{"formula": "V2NdBaO5", "sg": "P4/mmm, no. 123", "xc": "MACE-MPA-0 (machine-learned potential)", "shear modulus (Hill average) [GPa]": 47.20, "Young's modulus (Hill average) [GPa]": 125.3, "elastic constant C11 [GPa]": 201.6, "elastic constant C12 [GPa]": 148.8, "elastic constant C13 [GPa]": 64.59, "elastic constant C33 [GPa]": 165.9}
{"formula": "Rb2TeBr4", "sg": "I4/mmm", "xc": "PBEsol", "shear modulus (Hill average) [GPa]": 5.72, "Young's modulus (Hill average) [GPa]": 14.36, "elastic constant C11 [GPa]": 21.06, "elastic constant C12 [GPa]": 5.63, "elastic constant C13 [GPa]": 5.05}
{"formula": "Lu4Se3S", "sg": "Pm-3m, no. 221", "xc": "PET-MAD-S 1.6 (machine-learned potential)", "shear modulus (Hill average) [GPa]": 37.47, "Young's modulus (Hill average) [GPa]": 98.73, "highest zone-centre vibration of the computed cell [cm⁻¹]": 227.6, "energy of mixing from LuS and LuSe in the Fm-3m structure [meV/atom]": 24.21, "Poisson's ratio (Hill average)": 0.318, "longitudinal speed of sound in a polycrystal [km/s]": 3.869}
{"formula": "CoCaAgH6", "sg": "F-43m, no. 216", "xc": "PET-OMat-S+D3(BJ) (machine-learned potential)", "shear modulus (Hill average) [GPa]": 31.48, "Young's modulus (Hill average) [GPa]": 81.27, "elastic constant C11 [GPa]": 102.3, "elastic constant C12 [GPa]": 46.01, "elastic constant C44 [GPa]": 33.89, "Poisson's ratio (Hill average)": 0.291}
{"formula": "Co3Pd5", "sg": "P4/mmm", "xc": "PBEsol", "shear modulus (Hill average) [GPa]": 91.04, "Young's modulus (Hill average) [GPa]": 238.5, "elastic constant C11 [GPa]": 361.6, "elastic constant C12 [GPa]": 97.78, "elastic constant C13 [GPa]": 169.9, "elastic constant C33 [GPa]": 283.8}
{"formula": "Cr4AsP", "sg": "P4/mmm", "case": "1 + 1 superlattice", "xc": "r2SCAN", "remark": "not the ground state; doubtful", "shear modulus (Hill average) [GPa]": 61.55, "Young's modulus (Hill average) [GPa]": 152.2, "orbital moment of the most magnetic element [μB]": -0.006, "Poisson's ratio (Hill average)": 0.237, "longitudinal speed of sound in a polycrystal [km/s]": 5.674, "transverse speed of sound in a polycrystal [km/s]": 3.332}
{"formula": "Sr2Au6Ge", "sg": "Fm-3m", "xc": "PET-MAD-S 1.6 (machine-learned potential)", "shear modulus (Hill average) [GPa]": 6.00, "Young's modulus (Hill average) [GPa]": 17.53, "elastic constant C11 [GPa]": 107.0, "elastic constant C12 [GPa]": 56.12, "elastic constant C44 [GPa]": 0.82, "Poisson's ratio (Hill average)": 0.460}
{"formula": "Co4Nb3TaSi4", "sg": "P-43m, no. 215", "xc": "SevenNet-0 (machine-learned potential)", "shear modulus (Hill average) [GPa]": 41.25, "Young's modulus (Hill average) [GPa]": 115.9, "highest zone-centre vibration of the computed cell [cm⁻¹]": 328.6, "energy of mixing from NbCoSi and TaCoSi in the F-43m structure [meV/atom]": -2.456, "Poisson's ratio (Hill average)": 0.405, "longitudinal speed of sound in a polycrystal [km/s]": 5.886}
{"formula": "Ta6CN5", "sg": "P-31m", "xc": "PET-MAD-S 1.6 (machine-learned potential)", "shear modulus (Hill average) [GPa]": 181.6, "Young's modulus (Hill average) [GPa]": 444.2, "elastic constant C11 [GPa]": 505.9, "elastic constant C12 [GPa]": 187.8, "elastic constant C13 [GPa]": 113.2, "elastic constant C33 [GPa]": 568.1}
{"formula": "AuAg3V", "sg": "Cmcm, no. 63", "xc": "SevenNet-0 (machine-learned potential)", "remark": "not the ground state", "shear modulus (Hill average) [GPa]": 29.27, "Young's modulus (Hill average) [GPa]": 81.16, "highest zone-centre vibration of the computed cell [cm⁻¹]": 200.8, "energy of mixing from VAu4 and VAg4 in the I4/mmm structure [meV/atom]": 22.30, "Poisson's ratio (Hill average)": 0.386, "longitudinal speed of sound in a polycrystal [km/s]": 3.767}
{"formula": "Ga3Pt5", "sg": "Pbam, no. 55", "xc": "PET-OMat-S (machine-learned potential)", "shear modulus (Hill average) [GPa]": 48.52, "Young's modulus (Hill average) [GPa]": 133.6, "Poisson's ratio (Hill average)": 0.377, "longitudinal speed of sound in a polycrystal [km/s]": 3.906, "transverse speed of sound in a polycrystal [km/s]": 1.739, "elastic Debye temperature [K]": 235.2}
{"formula": "Ga5As4Sb", "sg": "R3m", "xc": "PBEsol", "shear modulus (Hill average) [GPa]": 37.86, "Young's modulus (Hill average) [GPa]": 94.91, "elastic constant C11 [GPa]": 119.2, "elastic constant C12 [GPa]": 40.40, "elastic constant C13 [GPa]": 31.82, "elastic constant C33 [GPa]": 130.6}
{"formula": "Ni5Pt2Fe3", "sg": "P3m1, no. 156", "xc": "EAM (force field)", "shear modulus (Hill average) [GPa]": 48.44, "Young's modulus (Hill average) [GPa]": 131.9, "elastic constant C11 [GPa]": 235.7, "elastic constant C12 [GPa]": 159.2, "elastic constant C13 [GPa]": 94.88, "elastic constant C33 [GPa]": 256.6}
{"formula": "CsYO2", "sg": "P63/mmc", "case": "at 10 GPa", "xc": "PET-MAD-S 1.6 (machine-learned potential)", "shear modulus (Hill average) [GPa]": 55.05, "Young's modulus (Hill average) [GPa]": 143.6, "elastic constant C11 [GPa]": 235.0, "elastic constant C12 [GPa]": 86.83, "elastic constant C13 [GPa]": 66.59, "elastic constant C33 [GPa]": 199.8}
{"formula": "Cu4Ni3", "sg": "C2/m, no. 12", "xc": "MEAM (force field)", "shear modulus (Hill average) [GPa]": 67.66, "Young's modulus (Hill average) [GPa]": 178.1, "Poisson's ratio (Hill average)": 0.316, "longitudinal speed of sound in a polycrystal [km/s]": 5.304, "transverse speed of sound in a polycrystal [km/s]": 2.750, "elastic Debye temperature [K]": 407.1}
{"formula": "Mo5Ta2", "sg": "R-3m, no. 166", "xc": "PET-OMat-S (machine-learned potential)", "shear modulus (Hill average) [GPa]": 97.12, "Young's modulus (Hill average) [GPa]": 256.4, "elastic constant C11 [GPa]": 359.7, "elastic constant C12 [GPa]": 170.2, "elastic constant C13 [GPa]": 183.2, "elastic constant C33 [GPa]": 342.9}
{"formula": "ZnCs2I4", "sg": "P21/m, no. 11", "xc": "PET-MAD-S 1.6+D3(BJ) (machine-learned potential)", "shear modulus (Hill average) [GPa]": 5.42, "Young's modulus (Hill average) [GPa]": 13.79, "Poisson's ratio (Hill average)": 0.273, "longitudinal speed of sound in a polycrystal [km/s]": 1.983, "transverse speed of sound in a polycrystal [km/s]": 1.109, "elastic Debye temperature [K]": 103.2}
{"formula": "TaVZr2", "sg": "R-3m, no. 166", "xc": "SevenNet-l3i5 (machine-learned potential)", "remark": "not the ground state", "shear modulus (Hill average) [GPa]": 20.10, "Young's modulus (Hill average) [GPa]": 57.36, "highest zone-centre vibration of the computed cell [cm⁻¹]": 169.8, "Poisson's ratio (Hill average)": 0.427, "longitudinal speed of sound in a polycrystal [km/s]": 4.227, "transverse speed of sound in a polycrystal [km/s]": 1.510}
{"formula": "PdAu4", "sg": "Immm", "xc": "PET-OMAD-S (machine-learned potential)", "shear modulus (Hill average) [GPa]": 30.14, "Young's modulus (Hill average) [GPa]": 85.39, "Poisson's ratio (Hill average)": 0.416, "longitudinal speed of sound in a polycrystal [km/s]": 3.411, "transverse speed of sound in a polycrystal [km/s]": 1.290, "elastic Debye temperature [K]": 171.5}
{"formula": "Zr4CaN5", "sg": "I4/m, no. 87", "xc": "PET-OMat-S (machine-learned potential)", "shear modulus (Hill average) [GPa]": 142.7, "Young's modulus (Hill average) [GPa]": 348.2, "elastic constant C11 [GPa]": 421.3, "elastic constant C12 [GPa]": 107.6, "elastic constant C13 [GPa]": 93.90, "elastic constant C33 [GPa]": 432.9}
{"formula": "Al3TaTi2", "sg": "Pmmm, no. 47", "xc": "MACE-MPA-0 (machine-learned potential)", "shear modulus (Hill average) [GPa]": 68.90, "Young's modulus (Hill average) [GPa]": 178.6, "Poisson's ratio (Hill average)": 0.296, "longitudinal speed of sound in a polycrystal [km/s]": 6.256, "transverse speed of sound in a polycrystal [km/s]": 3.366, "elastic Debye temperature [K]": 441.5}
{"formula": "Al4CuNi2", "sg": "C2/m, no. 12", "xc": "PET-OMat-S (machine-learned potential)", "shear modulus (Hill average) [GPa]": 45.94, "Young's modulus (Hill average) [GPa]": 121.5, "Poisson's ratio (Hill average)": 0.323, "longitudinal speed of sound in a polycrystal [km/s]": 5.929, "transverse speed of sound in a polycrystal [km/s]": 3.033, "elastic Debye temperature [K]": 422.6}
{"formula": "Pd8YLa3Cd4", "sg": "R-3m, no. 166", "xc": "PET-OMat-S (machine-learned potential)", "shear modulus (Hill average) [GPa]": 26.00, "Young's modulus (Hill average) [GPa]": 69.33, "elastic constant C11 [GPa]": 125.3, "elastic constant C12 [GPa]": 67.14, "elastic constant C13 [GPa]": 46.92, "elastic constant C33 [GPa]": 78.91}
{"formula": "Cs2PbZn2S4", "sg": "C2/m", "xc": "MACE-MPA-0+D3(BJ) (machine-learned potential)", "shear modulus (Hill average) [GPa]": 15.93, "Young's modulus (Hill average) [GPa]": 40.12, "Poisson's ratio (Hill average)": 0.259, "longitudinal speed of sound in a polycrystal [km/s]": 3.159, "transverse speed of sound in a polycrystal [km/s]": 1.801, "elastic Debye temperature [K]": 197.4}